Computed values

| formula | symmetry | theory | result |
|---|---|---|---|
| cubic LiCdPtSn | F-43m, no. 216 | WC | volume of the unit cell 277.2 Å³; number of formula units Z 4 |
| TiV2Ru5Ge2 | R-3m | DFT (r2SCAN) | volume of the unit cell (hexagonal axes, Z = 3) 405.6 Å³; volume per atom 13.52 Å³ |
| Zr2InC MAX phase | P6_3/mmc, no. 194 | DFT (LDA) | volume of the unit cell (8 atoms) 140.1 Å³ |
| monoclinic Lu5Ir2 | C2/c, no. 15 | DFT (r2SCAN) | volume of the unit cell (Z = 4) 675.9 Å³ |
| rhombohedral In2Ga5P6Sb | R3m, no. 160 | DFT (r2SCAN) | volume of the unit cell (hexagonal axes, Z = 3) 963.0 Å³ |
| trigonal CaAgCrF6 | P-31c, no. 163 | r²SCAN+U | volume of the unit cell (18 atoms) 261.2 Å³; volume per atom 14.51 Å³ |
| tetragonal La2BiS5 | I4/mmm, no. 139 | r²SCAN+rVV10 | volume of the unit cell (16 atoms) 386.7 Å³ |
| rhombohedral Sr2CuO2F | R-3m, no. 166 | PET-MAD-S 1.6+D3(BJ) (machine-learned potential) | volume of the unit cell (hexagonal axes) 326.0 Å³; number of formula units Z 3; volume per atom 18.11 Å³ |
| trigonal CoPd | P3m1, no. 156 | DFT-PBE | volume of the unit cell 80.29 Å³; number of atoms in the cell 6 |
| L12 TiPt3 | - | hybrid DFT (HSE06) | volume of the unit cell 59.75 Å³; number of atoms in the cell 4 |
| Ag7Al3 | Pmm2 | DFT (r2SCAN) | volume of the unit cell 167.7 Å³; number of atoms in the cell 10 |
| trigonal BaBeTiO4 | P3, no. 143 | r²SCAN+rVV10 | volume of the unit cell (7 atoms) 95.90 Å³; volume per atom 13.70 Å³ |